Simulation summary

Crystal & Space group & Theory & Layer net moment [μB per formula unit] & Layer thickness between outermost nuclei [Å] & Layer spacing in the crystal [Å] & Shortest contact between layers [Å] \\
\hline
Cl₆FeZr & C2/c & r²SCAN+U+rVV10 & 4 & 2.90 & 5.85 & 3.64 \\